DFT results

crystal & space group & method & volume of the unit cell (Z = 1) [Å³] & volume per atom [Å³] \\
\hline
Sr$_2$TiVO$_6$ & P4/mmm, No. 123 & r²SCAN & 116.2 & 11.62 \\